First-principles data

[r²SCAN+rVV10] amorphous Hf64La36 oxynitride with 28% N (remark: a learned potential made the glass): vibrational entropy at 300 K = 2.79 k_B per atom, zero-point energy = 60.5 meV/atom
[r²SCAN+rVV10] amorphous Al62Si38 oxide (remark: a learned potential made the glass): vibrational entropy at 300 K = 1.65 k_B per atom, zero-point energy = 96.6 meV/atom
[r²SCAN+rVV10] amorphous 63SnO2-23.3Ga2O3-13.7In2O3 (mol%) (remark: a learned potential made the glass): vibrational entropy at 300 K = 2.39 k_B per atom, zero-point energy = 68.2 meV/atom
[r²SCAN+rVV10] a-Si41N21H38 (2.170 g/cc) (remark: a learned potential made the glass): vibrational entropy at 300 K = 1.34 k_B per atom, zero-point energy = 143 meV/atom
[r²SCAN+rVV10] a-Si84C16 (2.512 g/cc) (remark: a learned potential made the glass): vibrational entropy at 300 K = 2.09 k_B per atom, zero-point energy = 71.1 meV/atom
[r²SCAN+rVV10] a-As6Se87Te7 (remark: a learned potential made the glass): vibrational entropy at 300 K = 5.45 k_B per atom, zero-point energy = 23.6 meV/atom
[r²SCAN+rVV10] amorphous Ti62Ta23Sc10Zr5 oxide (remark: a learned potential made the glass): vibrational entropy at 300 K = 2.15 k_B per atom, zero-point energy = 73.6 meV/atom
[r²SCAN] Cu71Zr29 metallic glass (remark: a learned potential made the glass): vibrational entropy at 300 K = 4.32 k_B per atom, zero-point energy = 28.4 meV/atom
[r²SCAN] Fe68B16Ni14Si2 metallic glass (remark: a learned potential made the glass): vibrational entropy at 300 K = 3.10 k_B per atom, zero-point energy = 46.5 meV/atom
[r²SCAN+rVV10] amorphous 85.1SiO2-14.9P2O5 (mol%) (remark: a learned potential made the glass; the cells have voids): vibrational entropy at 300 K = 1.73 k_B per atom, zero-point energy = 105 meV/atom
[r²SCAN] Co86Nb14 metallic glass (remark: a learned potential made the glass; some cells are partly ordered): vibrational entropy at 300 K = 3.68 k_B per atom, zero-point energy = 35.1 meV/atom
[r²SCAN] Fe55P20Hf17B8 metallic glass (remark: a learned potential made the glass): vibrational entropy at 300 K = 3.45 k_B per atom, zero-point energy = 42.3 meV/atom
[r²SCAN+rVV10] a-As50Se50 (remark: a learned potential made the glass): vibrational entropy at 300 K = 4.98 k_B per atom, zero-point energy = 26.5 meV/atom
[r²SCAN+rVV10] a-As15Ge6S79 (remark: a learned potential made the glass): vibrational entropy at 300 K = 3.93 k_B per atom, zero-point energy = 41.2 meV/atom
[r²SCAN+rVV10] amorphous Si66B34 oxide (remark: a learned potential made the glass): vibrational entropy at 300 K = 1.68 k_B per atom, zero-point energy = 113 meV/atom
[r²SCAN+rVV10] amorphous 83TiO2-17Al2O3 (mol%) (remark: a learned potential made the glass): vibrational entropy at 300 K = 1.91 k_B per atom, zero-point energy = 79.2 meV/atom
[r²SCAN+rVV10] amorphous Sn52In38Zn10 oxide (remark: a learned potential made the glass): vibrational entropy at 300 K = 2.54 k_B per atom, zero-point energy = 64.7 meV/atom
[r²SCAN+rVV10] amorphous Ta51Si19Al15Ti15 oxide (remark: a learned potential made the glass): vibrational entropy at 300 K = 2.16 k_B per atom, zero-point energy = 80.7 meV/atom
[r²SCAN+rVV10] amorphous Sn63Ga32Zn5 oxide (remark: a learned potential made the glass): vibrational entropy at 300 K = 2.32 k_B per atom, zero-point energy = 69.3 meV/atom
[r²SCAN+rVV10] amorphous 65.6SiO2-31.8GeO2-2.6P2O5 (mol%) (remark: a learned potential made the glass; the cells have voids): vibrational entropy at 300 K = 1.88 k_B per atom, zero-point energy = 97.3 meV/atom
[r²SCAN+rVV10] amorphous 94.7HfO2-5.3Al2O3 (mol%) (remark: a learned potential made the glass): vibrational entropy at 300 K = 2.39 k_B per atom, zero-point energy = 69.4 meV/atom
[r²SCAN+rVV10] amorphous 8.9Ta2O5-16.8ZrO2-2.8La2O3-71.5TeO2 (mol%) (remark: a learned potential made the glass): vibrational entropy at 300 K = 2.77 k_B per atom, zero-point energy = 63.9 meV/atom
[r²SCAN+rVV10] amorphous 56Ta2O5-30Nb2O5-14Bi2O3 (mol%) (remark: a learned potential made the glass): vibrational entropy at 300 K = 2.54 k_B per atom, zero-point energy = 69.5 meV/atom
[r²SCAN+rVV10] a-Si0.75B0.25O0.732N0.762 (remark: a learned potential made the glass): vibrational entropy at 300 K = 1.34 k_B per atom, zero-point energy = 115 meV/atom
[r²SCAN] W78Al22 metallic glass (remark: a learned potential made the glass; some cells are partly ordered): vibrational entropy at 300 K = 4.15 k_B per atom, zero-point energy = 31.9 meV/atom
[r²SCAN+rVV10] amorphous Si oxynitride with 25% N (remark: a learned potential made the glass; the cells have voids): vibrational entropy at 300 K = 1.52 k_B per atom, zero-point energy = 107 meV/atom
[r²SCAN] Co64B15Fe12Zr9 metallic glass (remark: a learned potential made the glass): vibrational entropy at 300 K = 3.30 k_B per atom, zero-point energy = 43.5 meV/atom
[r²SCAN+rVV10] amorphous 43.6MgO-21.2Al2O3-35.2HfO2 (mol%) (remark: a learned potential made the glass): vibrational entropy at 300 K = 2.01 k_B per atom, zero-point energy = 77.4 meV/atom
[r²SCAN+rVV10] amorphous 96.4HfO2-3.6Al2O3 (mol%) (remark: a learned potential made the glass): vibrational entropy at 300 K = 2.39 k_B per atom, zero-point energy = 68.9 meV/atom
[r²SCAN+rVV10] a-Ge34As26Te40 (remark: a learned potential made the glass): vibrational entropy at 300 K = 5.16 k_B per atom, zero-point energy = 23.9 meV/atom
[r²SCAN] W62Ta27Ni11 metallic glass (remark: a learned potential made the glass; some cells are partly ordered): vibrational entropy at 300 K = 4.55 k_B per atom, zero-point energy = 25.9 meV/atom
[r²SCAN+rVV10] amorphous In85Si8Mg7 oxide (remark: a learned potential made the glass): vibrational entropy at 300 K = 2.57 k_B per atom, zero-point energy = 64.6 meV/atom